{"compound": "Tl2AgYBr6", "space_group": "P21/c", "method": "r2SCAN+rVV10", "field gradient Vzz (Tl) [×10²¹ V/m²]": -3.80, "field gradient's asymmetry (Tl)": 0.16, "field gradient Vzz (Ag) [×10²¹ V/m²]": 1.37, "field gradient's asymmetry (Ag)": 0.72, "field gradient Vzz (Y) [×10²¹ V/m²]": -0.82, "field gradient's asymmetry (Y)": 0.92}
{"compound": "tetragonal CsAgCl₂(100) surface", "space_group": "P4/nmm", "system": "t_film = 9.9 Å", "method": "HSE", "surface electron affinity [eV]": 2.42}
{"compound": "rhombohedral Ag₃VS₃Se", "space_group": "R3m", "method": "r²SCAN", "remark": "doubtful", "mean electron mass [electron masses]": 4.07}
{"compound": "orthorhombic YMoO₃", "space_group": "Pnma", "system": "+2.4% uniaxial deformation along [001]", "method": "r²SCAN", "remark": "not the ground state", "net moment [μB per atom]": 0.60}
{"compound": "orthorhombic Cd₂ZnTe₂Se", "space_group": "Cmc2₁", "method": "r2SCAN+rVV10", "electrons per atom (filled shells, Te 5p)": 5.1, "band centre from the valence band top (filled shells, Te 5p) [eV]": -1.99, "electrons per atom (filled shells, Se 4p)": 5.2, "band centre from the valence band top (filled shells, Se 4p) [eV]": -2.63}
{"compound": "trigonal Y₂Pt₄CdGa", "space_group": "P-3m1", "method": "HSE", "remark": "doubtful: it includes the strain energy of another functional's geometry", "energy of formation [eV per atom]": -1.09}
{"compound": "rhombohedral Sr₃Au₄", "space_group": "R-3", "method": "r²SCAN", "field gradient Vzz (Sr) [×10²¹ V/m²]": -2.36, "field gradient's asymmetry (Sr)": 0.72, "quadrupole coupling size (Sr) [MHz]": 17.4, "highest NQR line (Sr) [MHz]": 2.78}
{"compound": "triclinic C₃H₇O₈Yb", "space_group": "P-1", "method": "r2SCAN+rVV10", "electrons per atom (filled shells, Yb 5d)": 1.1, "band centre from the valence band top (filled shells, Yb 5d) [eV]": -3.81, "electrons per atom (filled shells, Yb 4f)": 13, "band centre from the valence band top (filled shells, Yb 4f) [eV]": -1.19, "electrons per atom (filled shells, H 1s)": 0.6, "band centre from the valence band top (filled shells, H 1s) [eV]": -6.13}
{"compound": "KY(CN2)2", "space_group": "Pbcn", "method": "r²SCAN", "distance to the next valence band [eV]": 0.00}
{"compound": "monoclinic C₁₂H₈Cu₂N₄S₃", "space_group": "P2/c", "method": "r2SCAN+rVV10", "energy above hull [meV/atom]": 256, "cohesive energy [eV/atom]": 5.03, "density [g/cm³]": 2.03}
{"compound": "tetragonal Cs₄US₄", "space_group": "I-42m", "method": "r2SCAN+rVV10", "computed band gap [eV]": 0.92}
{"compound": "BaWO₄-II(100) surface", "system": "O termination above O, O, O and Ba₂W₂, from the bulk band edges", "method": "r²SCAN", "surface ionization energy [eV]": 7.18}
{"compound": "orthorhombic Zr₃GaN", "space_group": "Cmcm", "method": "r²SCAN", "superconducting gap [meV]": 0.059, "London penetration depth [nm]": 61, "coherence length [nm]": 1100, "Sommerfeld coefficient with phonon enhancement [mJ/(K² mol of formula units)]": 8.5, "states of both spins at Fermi level [per eV per atom]": 0.52, "plasma energy [eV]": 3.8}
{"compound": "tetragonal CaIrPN", "space_group": "P4/nmm", "method": "r²SCAN", "electrons per atom (filled shells, Ir 5d)": 8.1, "band centre from the Fermi level (filled shells, Ir 5d) [eV]": -4.23, "electrons per atom (filled shells, P 3p)": 2.9, "band centre from the Fermi level (filled shells, P 3p) [eV]": -6.54, "electrons per atom (filled shells, N 2p)": 4.5, "band centre from the Fermi level (filled shells, N 2p) [eV]": -4.05}
{"compound": "monoclinic RhPt₄In", "space_group": "C2/m", "method": "r²SCAN", "computed band gap with spin-orbit coupling [eV]": 0.00}
{"compound": "monoclinic Ca₂SnF₈", "space_group": "C2/m", "method": "SevenNet-0 (machine-learned potential)", "lowest optical phonon at the zone centre (negative if imaginary) [cm⁻¹]": 91.85}